compound	symmetry	functional	result
SrCd2C3N6	C2/m	PET-OMAD-S (machine-learned potential)	mean linear thermal expansion coefficient at 300 K 10.24 10⁻⁶/K; mean Grüneisen parameter at 300 K 1.081; heat capacity at constant pressure at 300 K 213.2 J/(mol K); entropy at 298.15 K 259.9 J/(mol K)
Fe2WAl	P4/mmm	r2SCAN	energy above hull 136 meV/atom; cohesive energy 5.26 eV/atom; states at Fermi level 0.36 per eV per atom; unenhanced Sommerfeld coefficient 3.40 mJ/(mol K²); density 10.08 g/cm³; formation energy with spin-orbit coupling -0.025 eV/atom